Mg2NiCu4Zn (space group P4/mmm) / r2SCAN meta-GGA / unit cell volume: 104.1 Å³ / number of formula units Z: 1 / volume per atom: 13.01 Å³
1T-TaS2 (space group P-3m1) / r2SCAN+D3(BJ) / unit cell volume: 57.95 Å³ / number of formula units Z: 1 / volume per atom: 19.32 Å³
scheelite-type CaMoO4 / revPBE+D3 / unit cell volume (Z = 4): 316.1 Å³
U4Co4GaAl (space group Pmmm) / r2SCAN meta-GGA / unit cell volume: 168.9 Å³ / number of formula units Z: 1 / volume per atom: 16.89 Å³
VSi2 (space group Fm-3m) / MACE-MPA-0 (machine-learned potential) / unit cell volume (Z = 4): 176.8 Å³ / volume per atom: 14.73 Å³
Ti7Mo (space group P4/mmm) / DFT (PBEsol) / unit cell volume: 129.7 Å³ / number of formula units Z: 1
AuBiO2 (space group P4mm) / PBE+D3(BJ) / unit cell volume (Z = 1): 63.69 Å³ / volume per atom: 15.92 Å³
Cs2(NO3)Cl (space group Cm) / r2SCAN meta-GGA / unit cell volume (Z = 2): 333.9 Å³
Mg4In3 (space group P63/m) / PET-OMat-S (machine-learned potential) / unit cell volume (Z = 2): 332.1 Å³
Cr2VBO6 (space group Pnma) / r2SCAN meta-GGA / unit cell volume (40 atoms): 372.8 Å³
Ba2SrCaP2O (space group Cmme) / DFT (PBEsol) / unit cell volume: 734.8 Å³ / number of formula units Z: 4
AgMnF4 (space group P21/c) / DFT (PBE) / unit cell volume (12 atoms): 178.0 Å³
Hf2Pd (space group I4/mcm) / DFT (PBEsol) / unit cell volume (12 atoms): 228.9 Å³ / volume per atom: 19.08 Å³
Sn2TiTe6 (space group P-3m1) / r2SCAN+D3(BJ) / unit cell volume: 277.2 Å³ / number of formula units Z: 1
CsNaBiS2 (space group Pc) / r2SCAN+rVV10 / unit cell volume (20 atoms): 653.0 Å³
K2NbCl2Br4 (space group C2/m) / PET-MAD-S 1.6 (machine-learned potential) / unit cell volume (18 atoms): 547.0 Å³ / volume per atom: 30.39 Å³